DFT results

We ran r²SCAN on yttrium platinum phosphide (YPtP) [P-6m2, #187] (remark: without LO-TO splitting) and found that its highest zone-center phonon frequency is 318 cm-1.
When potassium nickel oxide (KNi₆O₁₂) [I4/m, #87] is calculated with r²SCAN, the formation energy is -1.05 eV/atom.